Calculated properties

1. URhGa in P-62m, No. 189: r²SCAN largest magnetic moment from the spin density integrated over an atomic sphere 1.99 Bohr magnetons
2. mullite-type BiMn2O5: r²SCAN+U largest magnetic moment from the spin density integrated over an atomic sphere 3.30 Bohr magnetons, energy of the lowest competing magnetic order relative to the lowest altermagnetic order -3.4 meV per magnetic atom
3. Ti2RhPd in P4/mmm: r²SCAN largest magnetic moment from the spin density integrated over an atomic sphere 0.48 Bohr magnetons
4. K4CrCl6 in P4/mnc: r²SCAN+U+rVV10 largest magnetic moment from the spin density integrated over an atomic sphere 3.44 Bohr magnetons, avg. spin splitting (VBM − 1 eV to VBM) 0.000 eV, mean spin splitting ⟨ΔE_s⟩ of the empty bands (lowest 1 eV) 0.00 eV, energy of the lowest competing magnetic order relative to the lowest altermagnetic order -0.2 meV per magnetic atom